Simulation summary

## W3MoSe8 (P-6m2), V on Mo's site
the study of a defect (r2SCAN+rVV10, against HSE06's band edges) results
E_f(defect) at EF = (EV + EC)/2 for the most favorable chemical potentials: -0.24 eV

## Ag2HgSiTe2Se2 (C2), gallium interstitial defect (Ga_{i})
the study of a defect (r2SCAN+rVV10, against HSE06's band edges) results
E_f(defect) at EF = (EV + EC)/2 for the most favorable chemical potentials: 1.48 eV
interstitial formation energy at mid-gap (elemental reference): 0.76 eV

## Ba3TaAs3O (Pnma), rhodium replacing tantalum (Rh_{Ta})
the study of a defect (r2SCAN+rVV10, against HSE06's band edges) results
E_f(defect) at EF = (EV + EC)/2 for the most favorable chemical potentials: 2.77 eV
ΔHf of the defect at EF = E_VBM + Eg/2 on its energetically preferred site, in its most favorable growth limit: 2.77 eV

## Ba4Sn3O10 (Cmce), selenium replacing tin (Se_{Sn})
the study of a defect (r2SCAN, against HSE06's band edges) results
E_f(defect) at EF = (EV + EC)/2 for the most favorable chemical potentials: 1.17 eV

## ordered Hg0.25Zn0.75Se (Pmn21), phosphorus replacing selenium (P_{Se})
the study of a defect (r2SCAN+rVV10, against HSE06's band edges) results
E_f(defect) at EF = (EV + EC)/2 for the most favorable chemical potentials: 1.00 eV
ΔHf of the defect at EF = E_VBM + Eg/2 on its energetically preferred site, in its most favorable growth limit: 0.94 eV

## ordered Hg0.75Zn0.25S (P-43m), interstitial zinc (Zn_{i})
the study of a defect (r2SCAN+rVV10, against HSE06's band edges) results
E_f(defect) at EF = (EV + EC)/2 for the most favorable chemical potentials: 0.58 eV
interstitial formation energy at mid-gap (elemental reference): -0.88 eV

## sillenite Bi12GeO20, nickel interstitial defect (Ni_{i})
the study of a defect (r2SCAN, against HSE06's band edges) results
E_f(defect) at EF = (EV + EC)/2 for the most favorable chemical potentials: 1.31 eV
formation energy of interstitial Ni at mid-gap, referenced to elemental Ni: 1.15 eV

## CuGaOS (P21/c), magnesium interstitial defect (Mg_{i})
the study of a defect (r2SCAN, against HSE06's band edges) results
E_f(defect) at EF = (EV + EC)/2 for the most favorable chemical potentials: 3.88 eV
interstitial formation energy at mid-gap (elemental reference): 0.04 eV

## MgCdSi2P4 (I-4), B on Si's site
the study of a defect (r2SCAN, against HSE06's band edges) results
E_f(defect) at EF = (EV + EC)/2 for the most favorable chemical potentials: 1.52 eV

## 2H-SiC (P63mc), As on Si's site
the study of a defect (r2SCAN, against HSE06's band edges) results
E_f(defect) at EF = (EV + EC)/2 for the most favorable chemical potentials: 1.83 eV

## Al3BC (Pnma), hydrogen interstitial defect (H_{i})
the study of a defect (r2SCAN, against HSE06's band edges) results
E_f(defect) at EF = (EV + EC)/2 for the most favorable chemical potentials: 1.70 eV

## ZnIn4P4S (R3m), palladium replacing indium (Pd_{In})
the study of a defect (r2SCAN+rVV10, against HSE06's band edges) results
E_f(defect) at EF = (EV + EC)/2 for the most favorable chemical potentials: 2.29 eV

## ordered Ba1.5Sr0.5C3 (P21), nitrogen replacing carbon (N_{C})
the study of a defect (r2SCAN+rVV10, against HSE06's band edges) results
E_f(defect) at EF = (EV + EC)/2 for the most favorable chemical potentials: -0.30 eV

## ScGaO3 (P63cm), ruthenium replacing scandium (Ru_{Sc})
the study of a defect (r2SCAN, against HSE06's band edges) results
E_f(defect) at EF = (EV + EC)/2 for the most favorable chemical potentials: 0.51 eV

## BeCdSi2As4 (I-4), Ga on Si's site
the study of a defect (r2SCAN, against HSE06's band edges) results
E_f(defect) at EF = (EV + EC)/2 for the most favorable chemical potentials: -0.21 eV

## Cu2HgSiTe2Se2 (C2), carbon interstitial defect (C_{i})
the study of a defect (r2SCAN+rVV10, against HSE06's band edges) results
E_f(defect) at EF = (EV + EC)/2 for the most favorable chemical potentials: 3.87 eV
interstitial formation energy at mid-gap (elemental reference): 3.55 eV

## Li2Sn2Te3 (R-3m), hydrogen interstitial defect (H_{i})
the study of a defect (r2SCAN, against HSE06's band edges) results
E_f(defect) at EF = (EV + EC)/2 for the most favorable chemical potentials: 1.73 eV

## anatase TiO2, copper interstitial defect (Cu_{i})
the study of a defect (r2SCAN, against HSE06's band edges) results
E_f(defect) at EF = (EV + EC)/2 for the most favorable chemical potentials: -0.58 eV
formation energy of interstitial Cu at mid-gap, referenced to elemental Cu: -0.58 eV

## BiSeCl (Pnma), lead replacing bismuth (Pb_{Bi})
the study of a defect (r2SCAN+rVV10, against HSE06's band edges) results
E_f(defect) at EF = (EV + EC)/2 for the most favorable chemical potentials: 0.67 eV

## As2O5 (P41212), germanium replacing arsenic (Ge_{As})
the study of a defect (r2SCAN, against HSE06's band edges, with one trapped carrier's self-interaction removed) results
E_f(defect) at EF = (EV + EC)/2 for the most favorable chemical potentials: 1.50 eV

## Cs8Zn11GeS16 (P1), sodium replacing zinc (Na_{Zn})
the study of a defect (r2SCAN, against HSE06's band edges, with one trapped carrier's self-interaction removed) results
E_f(defect) at EF = (EV + EC)/2 for the most favorable chemical potentials: -0.18 eV

## ordered MgSn0.5Si0.5P2 (I-4), lithium replacing magnesium (Li_{Mg})
the study of a defect (r2SCAN, against HSE06's band edges, with one trapped carrier's self-interaction removed) results
E_f(defect) at EF = (EV + EC)/2 for the most favorable chemical potentials: 0.65 eV

## Hg4TeS3 (Pmn21), interstitial H
the study of a defect (r2SCAN, against HSE06's band edges) results
E_f(defect) at EF = (EV + EC)/2 for the most favorable chemical potentials: 0.33 eV